Simulation summary

When the point defect Ag_Cu (next to 4 Al, 1 Cu and 3 Ni) in Ni-Cu-Al compound Ni3Cu3Al2 (R3m) (substitution level 1/12) is calculated with rMS-RPBEl, the near-Fermi-level density of states (DOS, window half-width ≈ 0.4 eV) is 0.538 states/eV per atom.

We ran HSE03 on ordered Sr2.5Ca0.5Ag2Zn (C2/m) and found that its near-Fermi-level density of states (DOS, window half-width ≈ 0.4 eV) is 0.714 states/eV per atom.